Calculated properties

Compound; Space group; Method; Cell volume per atom [A^3/atom]
orthorhombic Tl₂Ag₂HfTe₄ (thallium silver hafnium telluride); C222, No. 21; r²SCAN+rVV10; 32
trigonal AgInZr₂S₆ (silver indium zirconium sulfide); P-31m, No. 162; HSE06; 23